Calculated properties

r²SCAN+rVV10 gives HgIn4Te3 [Pmn2_1] a mean Hg Bader volume of 36.5 Å³, a mean In Bader volume of 29.0 Å³ and a mean Te Bader volume of 48.2 Å³.

r2SCAN gives YNbPd2Sn2 [Pmn2_1] a c-axis electron effective mass of 0.52 mₑ, an electron effective mass along a of 0.78 mₑ and an electron effective mass along [010] of 1.6 mₑ.

r2SCAN predicts that Ti on Zr's site next to a vacancy of Zr in monoclinic ZrO2 [P21/c] (remark: Ti_Zr–v_Zr can rearrange into a lower defect) has an energy of the lowest-lying structure found with net charge -4 and pair distance 4.56 Å, referenced to the closest pair of 0.46 eV.

r²SCAN with HSE06 band edges predicts that a V2C contact on InGaAs2(001) (remark: this method failed its lab check) has a Φ_Bn of -0.17 eV and a Φ_Bp of 0.69 eV.

r2SCAN predicts that Ba3Ga2WO9 [P-3m1] (using the Ba3In2WO9 cell parameters) has an average distance from each atom to its closest neighbor of 2.150 Å and an average distance from the Ga site to its 6 nearest neighbors of 2.155 Å.

PBEsol gives VMoP2 [P6_3/mmc] a formation energy of -0.87 eV atom⁻¹.

r²SCAN+rVV10 gives Cs2NiCrS4 [Fddd] a Ni magnetic moment of 0.31 μB and a Cr magnetic moment of -0.40 μB.

Experimentally, PbGeO3 (phase not stated) has a refractive index of 2.042 (mean index). r²SCAN shifted to the HSE06 gap predicts that lead metagermanate [R-3] has a n(0) of 1.93, an ε_∞ of 3.72, a n at 589 nm of 1.98, a long-wavelength Δn of 0.009, an optical birefringence at 589 nm of 0.009 and a V_d of 25.